| Compound | Space group | System | Functional | Remark | Result |
|---|---|---|---|---|---|
| ordered Ta0.5Nb0.5P | Pc | - | HSE06 hybrid DFT | - | calculated gap between filled and empty levels 0.000 eV |
| CuCrS2 | R3m | - | r2SCAN + SOC | - | orbital moments (spins along c, Cu) -0.001 μB; orbital moments (spins along a, Cu) 0.002 μB |
| PtAgAu3 | C2/c | - | r2SCAN meta-GGA | - | field gradient Vzz (Ag) -1.94 ×10²¹ V/m²; field gradient's asymmetry (Ag) 0.46 |
| ordered HgGe0.5Si0.5P2 | I-4 | calculated at 300 K | r2SCAN meta-GGA | - | frequency below which heat is carried (50%) 29 cm-1; frequency below which heat is carried (90%) 132 cm-1 |
| Y6O | P-31m | - | DFT-LDA | doubtful: it includes the strain energy of another functional's geometry | formation energy -0.91 eV/atom |
| HfNbCAs | P-6m2 | - | r2SCAN meta-GGA | - | band centre from the Fermi level (filled shells, As 4s) -11.52 eV; electrons per atom (filled shells, As 4p) 3.6; band centre from the Fermi level (filled shells, As 4p) -3.53 eV |
| Sr4Bi2O9 | P21/c | O_i | r2SCAN with HSE06 band edges | further charges may be stable | zero phonon line (electron capture at charge +1) 1.26 eV; relaxation energy (electron capture at charge +1) 0.87 eV; mean phonon energy (electron capture at charge +1) 51 meV; lower bound on the Huang Rhys factor (electron capture at charge +1) 16.9; classical barrier to nonradiative capture (electron capture at charge +1) 0.04 eV |
| CaPd4Si3 | P4/mmm | - | r2SCAN meta-GGA | - | absorption of a small sphere in water (400 to 700 nm) 28 μm²/μm³; absorption of a small sphere in water (700 to 1350 nm) 4.2 μm²/μm³ |
| Sr2Pb | Pnma | - | HSE06 + SOC | - | undoped conductivity over relaxation time (600 K) 0.63 ×10¹⁸ per Ω m s; undoped conductivity over relaxation time (900 K) 1.5 ×10¹⁸ per Ω m s |
| SrAu4In2Al | R-3m | - | r2SCAN meta-GGA | - | states at Fermi level with spin-orbit coupling 0.31 per eV per atom |
| Ta2PdSb3 | P-4m2 | on the lattice of Zr2PdSb3 | PET-OMAD-S (machine-learned potential) | without LO-TO splitting | highest zone-center phonon frequency 167 cm-1 |
| Cu3Ga | I4/mmm | - | r2SCAN meta-GGA | - | states at the Fermi level 0.28 per eV per atom |
| Cu6ZnIn | Pmm2 | - | r2SCAN meta-GGA | - | bulk modulus 137 GPa |
| CaPtAl | Pnma | - | the Boltzmann equation for a metal (r2SCAN, scaled by Ziman's formula, with PBEsol's spin-orbit correction) | - | phonon-limited resistivity at 77 K by Ziman's formula in r2SCAN, with any correction for spin-orbit coupling 5.48 μΩ cm |
| Pb2(BO3)Br | P321 | O_i, Δμ at the growth limit of lowest defect ΔHf | r2SCAN with HSE06 band edges | further charges may be stable | formation energy with Fermi level in mid gap 0.94 eV |
| Cs3AcU2Te6 | C2/m | - | r2SCAN+rVV10 | - | mean Bader basin volume (Cs) 41.2 Å³; mean Bader basin volume (Ac) 27.8 Å³; mean Bader basin volume (U) 25.2 Å³; mean Bader basin volume (Te) 51.9 Å³ |
| ordered Hf0.5Zr0.5O2 | Pc | W_Hf–Sr_Hf center, chemically ordered alloy | r2SCAN meta-GGA | - | binding energy (positive if they attract) (Sr_Hf(-2) + W_Hf(+2) → Sr_Hf–W_Hf(0)) 0.86 eV; binding energy (positive if they attract) (Sr_Hf(-2) + W_Hf(+1) → Sr_Hf–W_Hf(-1)) 0.51 eV; binding energy (positive if they attract) (Sr_Hf(-2) + W_Hf(0) → Sr_Hf–W_Hf(-2)) 0.05 eV; binding energy (positive if they attract) (Sr_Hf(-2) + W_Hf(-1) → Sr_Hf–W_Hf(-3)) -0.12 eV |
| Co3RhSb4 | P2/m | - | r2SCAN meta-GGA | - | largest spin moment within a sphere 0.97 μB |
| AlF3(11-20) (R-3c)/SiO2(01-11) (P3221) heterojunction, coincidence cell 3 | - | - | r2SCAN+rVV10 with HSE06 band edges | - | valence offset (film less substrate) -2.73 eV; conduction offset (film less substrate) 0.156 eV |
| VMo3 | P4/mmm | - | DFT (PBEsol) | - | density of states within about 0.2 eV of the Fermi level 0.491 states/eV per atom; mean Fermi velocity 6.877 10⁵ m/s; shear modulus (Hill average) 113.9 GPa; Young's modulus (Hill average) 298.5 GPa; elastic constant C11 405.9 GPa; elastic constant C12 223.0 GPa |
| high-pressure UO3 | - | - | r2SCAN meta-GGA | - | highest phonon frequency 879 cm-1; highest longitudinal phonon frequency at gamma 879 cm-1; mean phonon frequency 328 cm-1; Debye temperature of the mean phonon frequency 629 K; widest phonon gap 10 cm-1; zero point energy 61.0 meV/atom |
| Mg6SO3Se2 | P1 | (100) plane strained biaxially by +3%, remaining dimensions unchanged | DD-RSH-CAM | - | calculated band gap 3.37 eV |
| Rb2LiPO4 | Cmc21 | conduction electrons | r2SCAN + SOC | - | highest power factor over relaxation time (300 K) 2.9 ×10¹⁰ W/(m K² s); highest power factor over relaxation time (600 K) 7.9 ×10¹⁰ W/(m K² s); highest power factor over relaxation time (900 K) 14 ×10¹⁰ W/(m K² s) |
| InGeS3 | P-31m | - | r2SCAN+D3(BJ) | - | mean electron effective mass 0.20 m_e |
| CdRu2O6 | P-31m | - | r2SCAN meta-GGA | - | hole mass (in the ab plane) 1.7 m_e; hole mass (along c) 7.8 m_e |
| ordered Sr0.5Ca0.5Ga | Cmcm | - | r2SCAN meta-GGA | - | wavelength (dip in reflectance) 410 nm; reflectance (dip in reflectance) 33 % |
| CaSc2O4 | Cmcm | Vac_Sc, Δμ at the growth limit of lowest defect ΔHf | r2SCAN with HSE06 band edges | further charges may be stable | formation energy with Fermi level at valence band top (charge +1) 4.09 eV; formation energy with Fermi level at valence band top (charge 0) 5.21 eV; formation energy with Fermi level at valence band top (charge -1) 6.71 eV; formation energy with Fermi level at valence band top (charge -2) 7.17 eV; formation energy with Fermi level at valence band top (charge -3) 9.01 eV |
| PaHBrCl | R3m | - | r2SCAN+rVV10 | - | volume 22.0 Å³/atom |
| rhombohedral AgTaO3 | R3c | - | SCAN | - | formation energy -2.19 eV/atom |
| ZrTi4Zn | P4/mmm | - | r2SCAN meta-GGA | metallic, and in good metals electrons carry most of the heat | bulk over shear modulus 2.66; longitudinal sound speed 5.52 km/s; transverse sound speed 2.76 km/s; mean sound speed 3.10 km/s; Debye temperature 354 K; minimum lattice thermal conductivity 0.91 W/(m K) |
| (10-11)-oriented CaNi5 surface | P6/mmm | top layer a half layer of Ni, then Ni and CaNi2 | r2SCAN meta-GGA | - | work function 4.07 eV |
| Zr4W | I4/m | in the Ta4W lattice | GAM | - | density of states within about 0.2 eV of the Fermi level 1.167 states/eV per atom |